Calculated properties

## Al4GaAu3Y2 (P-4m2, No. 115)
r2SCAN results
shear elastic modulus: 38.8 GPa
Young's modulus E: 104 GPa
Poisson's ratio: 0.34
calculated density: 8.15 g/cm^3
bulk modulus (K): 107 GPa
universal anisotropic index: 0.26

## Sc2Te3 (Fddd, No. 70)
r²SCAN+rVV10 results
shear elastic modulus: 28 GPa
Young's modulus E: 69 GPa

## NiTi4N2 (Cmcm, No. 63)
r2SCAN results
shear elastic modulus: 131 GPa
Young's modulus E: 328 GPa
Poisson's ratio: 0.25
calculated density: 5.61 g/cm^3
bulk modulus (K): 217 GPa
universal anisotropic index: 0.07

## TaW (P21/m)
r2SCAN results
shear elastic modulus: 78.8 GPa
Young's modulus E: 214 GPa
Poisson's ratio: 0.36
calculated density: 18 g/cm^3
bulk modulus (K): 256 GPa
universal anisotropic index: 0.18

## Sc3Mn3S8 (C2/m, No. 12)
r2SCAN results
shear elastic modulus: 28.2 GPa
Young's modulus E: 75.1 GPa
Poisson's ratio: 0.33
calculated density: 3.18 g/cm^3
bulk modulus (K): 74.9 GPa
universal anisotropic index: 0.53

## Ta2BC (R-3m, No. 166)
r2SCAN results
shear elastic modulus: 208 GPa
Young's modulus E: 507 GPa

## W3TeSe5 (Cm)
r²SCAN+rVV10 results
shear elastic modulus: 32 GPa
Young's modulus E: 79 GPa

## Al2CO (P6_3mc, No. 186)
r²SCAN+rVV10 results
shear elastic modulus: 138 GPa
Young's modulus E: 339 GPa

## Hg3AgSbO6 (R-3c, No. 167)
r2SCAN results
shear elastic modulus: 24.4 GPa
Young's modulus E: 63.2 GPa
Poisson's ratio: 0.29
calculated density: 9.08 g/cm^3
bulk modulus (K): 50.7 GPa
universal anisotropic index: 0.26

## TiTl2F6 (P-3m1, No. 164)
r2SCAN results
shear elastic modulus: 11.3 GPa
Young's modulus E: 30.5 GPa
Poisson's ratio: 0.35
calculated density: 6.53 g/cm^3
bulk modulus (K): 34.2 GPa
universal anisotropic index: 0.41

## La2RhIr3P4 (P-4m2)
r2SCAN results
shear elastic modulus: 77.2 GPa
Young's modulus E: 202 GPa
Poisson's ratio: 0.31
calculated density: 10.5 g/cm^3
bulk modulus (K): 174 GPa

## Rh4ScLa2Ge3 (P-4m2, No. 115)
r2SCAN results
shear elastic modulus: 41.7 GPa
Young's modulus E: 113 GPa
Poisson's ratio: 0.36
calculated density: 8.28 g/cm^3
bulk modulus (K): 130 GPa
universal anisotropic index: 0.18

## FeNi2Pd6 (Fmmm)
r2SCAN results
shear elastic modulus: 71.3 GPa
Young's modulus E: 189 GPa
Poisson's ratio: 0.33
calculated density: 10.9 g/cm^3
bulk modulus (K): 184 GPa
universal anisotropic index: 0.81

## SrIn (Cmcm)
r2SCAN results
shear elastic modulus: 19.2 GPa
Young's modulus E: 47.0 GPa
Poisson's ratio: 0.23
calculated density: 4.75 g/cm^3
bulk modulus (K): 27.4 GPa
universal anisotropic index: 1.3

## PdCr2O6 (Pnnm)
r²SCAN+U results
shear elastic modulus: 87 GPa
Young's modulus E: 224 GPa

## ZrSiSb (P4/nmm, No. 129)
r2SCAN results
shear elastic modulus: 88.1 GPa
Young's modulus E: 209 GPa
Poisson's ratio: 0.19
calculated density: 6.55 g/cm^3
bulk modulus (K): 112 GPa
universal anisotropic index: 0.15

## Co3Zn (P4/mmm)
r2SCAN results
shear elastic modulus: 87.4 GPa
Young's modulus E: 225 GPa
Poisson's ratio: 0.29
calculated density: 8.79 g/cm^3
bulk modulus (K): 178 GPa
universal anisotropic index: 1.6

## CaK2I4 (Pbam, No. 55)
r2SCAN results
shear elastic modulus: 6 GPa
Young's modulus E: 16 GPa

## γ-ZrH (P4_2/mmc, No. 131)
r2SCAN results
shear elastic modulus: 38.8 GPa
Young's modulus E: 105 GPa
Poisson's ratio: 0.35
calculated density: 5.84 g/cm^3
bulk modulus (K): 119 GPa
universal anisotropic index: 4.2

## AgNiTi (I4mm, No. 107)
r2SCAN results
shear elastic modulus: 59.6 GPa
Young's modulus E: 158 GPa
Poisson's ratio: 0.33
calculated density: 8.19 g/cm^3
bulk modulus (K): 150 GPa
universal anisotropic index: 1.4

## GaCdAgTe3 (Cm, No. 8)
r²SCAN+rVV10 results
shear elastic modulus: 15.0 GPa
Young's modulus E: 40.6 GPa
Poisson's ratio: 0.35
calculated density: 5.88 g/cm^3
bulk modulus (K): 46.0 GPa
universal anisotropic index: 0.99

## In2Ba2O5 (C2/c, No. 15)
r2SCAN results
shear elastic modulus: 49.3 GPa
Young's modulus E: 128 GPa
Poisson's ratio: 0.30
calculated density: 6.51 g/cm^3
bulk modulus (K): 104 GPa
universal anisotropic index: 0.32

## C22H26Br2N2O2 (P-1, No. 2)
r²SCAN+rVV10 results
shear elastic modulus: 6.5 GPa
Young's modulus E: 16.7 GPa
Poisson's ratio: 0.29
calculated density: 1.69 g/cm^3
bulk modulus (K): 11.5 GPa
universal anisotropic index: 5.5

## TiCd7Hg24Se32 (Cm, No. 8)
r²SCAN+rVV10 results
shear elastic modulus: 12 GPa
Young's modulus E: 33 GPa

## Pt2NiCo (P4/mmm, No. 123)
r2SCAN results
shear elastic modulus: 104 GPa
Young's modulus E: 271 GPa

## PdF2 (P21/c)
r²SCAN+rVV10 results
shear elastic modulus: 14.8 GPa
Young's modulus E: 39.4 GPa
Poisson's ratio: 0.33
calculated density: 5.96 g/cm^3
bulk modulus (K): 27.7 GPa
universal anisotropic index: 5.7
lab value: PdF2 (phase not stated): density = 5.8 g/cm³ (293 K)

## BiYO2Se (P2_1/m, No. 11)
r2SCAN results
shear elastic modulus: 30.5 GPa
Young's modulus E: 81.9 GPa
Poisson's ratio: 0.34
calculated density: 7.02 g/cm^3
bulk modulus (K): 86.3 GPa
universal anisotropic index: 3.9

## TmNaGeO4 (Pnma, No. 62)
r2SCAN results
shear elastic modulus: 53.8 GPa
Young's modulus E: 137 GPa
Poisson's ratio: 0.28
calculated density: 5.83 g/cm^3
bulk modulus (K): 103 GPa
universal anisotropic index: 0.03

## Fe5K17O16 (Cm, No. 8)
r²SCAN+U results
shear elastic modulus: 22.0 GPa
Young's modulus E: 56.9 GPa
Poisson's ratio: 0.30
calculated density: 2.84 g/cm^3
bulk modulus (K): 46.2 GPa
universal anisotropic index: 0.14

## Cr2MnTeO8 (Cmmm, No. 65)
r²SCAN+U results
shear elastic modulus: 121 GPa
Young's modulus E: 308 GPa
Poisson's ratio: 0.27
calculated density: 5.65 g/cm^3
bulk modulus (K): 219 GPa
universal anisotropic index: 1.8

## PuAg2Tl2Se4 (C2/m, No. 12)
r²SCAN+rVV10 results
shear elastic modulus: 16.3 GPa
Young's modulus E: 43.2 GPa
Poisson's ratio: 0.33
calculated density: 8.38 g/cm^3
bulk modulus (K): 41.6 GPa
universal anisotropic index: 0.18

## Ru2MgO6 (P-31m, No. 162)
r2SCAN results
shear elastic modulus: 64.9 GPa
Young's modulus E: 166 GPa
Poisson's ratio: 0.28
calculated density: 5.44 g/cm^3
bulk modulus (K): 123 GPa
universal anisotropic index: 0.35